Q: What does DFT (r2SCAN) give for In3BO6 [Pnma]?
A: The calculated Eg is 2.1 eV.

Q: What does AK13 give for Ga2MgN4Si [No. 25]?
A: The calculated Eg is 2.4 eV.

Task: estimate the DFT (PBEsol) result for NiSi [No. 198] (fixed NiGe cell).
Answer: calculated Eg 0.0 eV
Experimentally, unstrained NiSi (Pnma) has a band gap of 0 eV (metallic, no gap).

Q: What does hybrid DFT (HSE06) give for La2PtCu [Amm2] (-2.4% biaxial strain in the (100) plane)?
A: The calculated Eg is 0.0 eV.

Q: What does hybrid DFT (HSE06) give for O3PtZn [No. 148]?
A: The calculated Eg is 3.3 eV.

Task: estimate the DFT (r2SCAN) result for RuN2 [Pnnm] (at 6 GPa).
Answer: calculated Eg 0.0 eV

Q: What does HISS give for MgCoSb [F-43m]?
A: The calculated Eg is 0.0 eV.

Task: estimate the r²SCAN+rVV10 result for Cr3Fr2Se6 [No. 12].
Answer: calculated Eg 0.0 eV

Q: What does r²SCAN+rVV10 give for C14H14Cl2Zr [No. 15]?
A: The calculated Eg is 2.6 eV.

Task: estimate the hybrid DFT (HSE06) result for NaBaNpCl6 [P-31c].
Answer: calculated Eg 3.8 eV

Task: estimate the DFT (r2SCAN) result for CaLiPb [No. 187].
Answer: calculated Eg 0.0 eV

Q: What does DFT (r2SCAN) give for HfO4Sr2 [No. 142]?
A: The calculated Eg is 4.7 eV.